PBEsol+DMFT run on Cr2Co3Ir3 (Fmmm), +0.75% uniaxial strain along [100] finished: electronic heat capacity coefficient γ = 44.552 mJ/(mol K²)
PBEsol+DMFT run on Hf8Co4As3P (Cm) finished: electronic heat capacity coefficient γ = 29.46 mJ/(mol K²)
r2SCAN run on barium telluride (BaTe) (P6_3/mmc) finished: entropy at 298.15 K = 100.80 J/(mol K) [observed: BaTe (Fm-3m): standard entropy = 99.6 J/(mol K) (298 K)]
r2SCAN run on MgBe2S3 (Cc) finished: vibrational entropy (50 K) = 4.8 J/(mol K), vibrational entropy (100 K) = 22.2 J/(mol K), vibrational entropy (200 K) = 69.0 J/(mol K), vibrational entropy (298 K) = 111.6 J/(mol K), vibrational entropy (600 K) = 203.4 J/(mol K), vibrational entropy (1000 K) = 276.6 J/(mol K)
PBEsol+DMFT run on W3Ti (P4/mmm) finished: electronic heat capacity coefficient γ = 8.596 mJ/(mol K²)
PBEsol+DMFT run on Sc5CoGa4 (P4/mmm), (110) surface plane, 4.5 Å film finished: electronic heat capacity coefficient γ = 20.64 mJ/(mol K²)
r2SCAN run on LaAu6Al (P4/mmm) finished: energy above hull = 73 meV/atom, cohesive energy = 3.98 eV/atom, states at Fermi level = 0.34 per eV per atom, unenhanced Sommerfeld coefficient = 6.32 mJ/(mol K²), density = 13.54 g/cm³, formation energy with spin-orbit coupling = -0.483 eV/atom
PBEsol run on LiCu2Si (Fm-3m), at 20 GPa finished: lowest optical phonon at the zone centre (negative if imaginary) = 192.5 cm⁻¹, mean linear thermal expansion coefficient at 300 K = 9.085 10⁻⁶/K, mean Grüneisen parameter at 300 K = 1.653, heat capacity at constant pressure at 300 K = 83.36 J/(mol K), entropy at 298.15 K = 88.64 J/(mol K)
r2SCAN run on Ni3Sn4 with 1/12 of the Sn sublattice occupied by Ga finished: volume change on forming from the elements = -12.15 %, heat of formation = -0.2425 eV/atom, energy above competing phases = 0.0178 eV/atom
r2SCAN run on WNiP2 (P6_3/mmc) finished: vibrational entropy (50 K) = 5.6 J/(mol K), vibrational entropy (100 K) = 24.4 J/(mol K), vibrational entropy (200 K) = 64.8 J/(mol K), vibrational entropy (298 K) = 96.8 J/(mol K), vibrational entropy (600 K) = 161.2 J/(mol K), vibrational entropy (1000 K) = 211.2 J/(mol K)
r2SCAN run on Ti2AuGa (P4/mmm) finished: energy above hull = 0.0 meV/atom, cohesive energy = 4.42 eV/atom, states at Fermi level = 0.49 per eV per atom, unenhanced Sommerfeld coefficient = 4.68 mJ/(mol K²), density = 9.25 g/cm³, formation energy with spin-orbit coupling = -0.538 eV/atom
r2SCAN run on TaNi9In2 (P4/mmm) finished: energy above hull = 23 meV/atom, cohesive energy = 4.73 eV/atom, states at Fermi level = 0.55 per eV per atom, unenhanced Sommerfeld coefficient = 15.5 mJ/(mol K²), density = 10.5 g/cm³, formation energy with spin-orbit coupling = -0.177 eV/atom